[r2SCAN+rVV10] Cs3Th2Cl9 (space group P6_3/mmc): magnetic moment per formula unit = 0.00 μB
[r2SCAN+U] Mo31SbO48 (space group R3): magnetic moment per formula unit = 3.00 μB
[r2SCAN meta-GGA] MgTa2N3 (space group P6_3/mcm): magnetic moment per formula unit = 0.00 μB
[r2SCAN+U] Cs3NiAlO5 (space group Cmcm): magnetic moment per formula unit = 0.00 μB
[r2SCAN meta-GGA] NaCa2GdS4 (space group I4/mmm): magnetic moment per formula unit = 0.00 μB
[r2SCAN meta-GGA] Y2Co2In (space group P4/mbm) (remark: doubtful: it relaxed to a cell whose proportions differ from the given one's by over 8%): magnetic moment per formula unit = 2.05 μB
[r2SCAN meta-GGA] Y2VIr4Si3 (space group P-4m2): magnetic moment per formula unit = 1.25 μB
[DFT (PBEsol)] TiAu2Cu (space group P4/mmm) (remark: another spin order may be lower): magnetic moment per formula unit = 0.60 μB
[r2SCAN meta-GGA] Pa8Ni6In (space group R-3): magnetic moment per formula unit = 0.00 μB
[DFT (PBE)] Tc2Pt (space group P-62m): magnetic moment per formula unit = 0.00 μB
[DFT (PBEsol)] Ba2MnCrP4O14 (space group P1) (remark: another spin order may be lower): magnetic moment per formula unit = 9.00 μB
[r2SCAN meta-GGA] FeB2 (space group P6/mmm): magnetic moment per formula unit = 0.93 μB
[r2SCAN meta-GGA] CaCuO2 (space group P4/mmm): magnetic moment per formula unit = 0.00 μB
[r2SCAN meta-GGA] BaSr16Zn7W8O48 (space group P-1): magnetic moment per formula unit = 0.00 μB
[MVS] IrCr2BiO8 (space group Cmmm) (remark: doubtful): magnetic moment per formula unit = 4.00 μB
[r2SCAN meta-GGA] Zr3Ni2PtGa3 (space group P-62m): magnetic moment per formula unit = 0.00 μB